First-principles data

crystal	space group	case	method	remark	result
As26 Ga27 N1	P1, no. 1	O replacing N (O_N)	r2SCAN with HSE06 band edges	-	transition level ε(-/+) measured from the VBM 0.81 eV; transition level ε(-/+) measured down from the CBM 0.26 eV
SnTa2O6	C2/c	interstitial Ta	HSE06	-	transition level ε(4+/5+) measured from the VBM 1.83 eV; transition level ε(4+/5+) measured down from the CBM 1.20 eV; transition level ε(3+/4+) measured from the VBM 1.91 eV; transition level ε(3+/4+) measured down from the CBM 1.12 eV; transition level ε(+/3+) measured from the VBM 2.41 eV; transition level ε(+/3+) measured down from the CBM 0.62 eV
bixbyite In2O3	Ia-3	interstitial N	r2SCAN with HSE06 band edges	further charges may be stable	transition level ε(+/2+) measured from the VBM 1.64 eV; transition level ε(+/2+) measured down from the CBM 0.95 eV; transition level ε(0/+) measured from the VBM 2.19 eV; donor ionization energy (0/+) 0.41 eV
Na2 O7 Sb4	C2/c, no. 15	Sn replacing Sb (Sn_Sb), Wyck. 8f, x/a = 0.14, y/b = 0.25, z/c = 0.68	HSE06	-	transition level ε(0/+) measured from the VBM 1.15 eV; donor ionization energy (0/+) 2.89 eV; acceptor ionization energy (-/0) 1.44 eV; transition level ε(-/0) measured down from the CBM 2.60 eV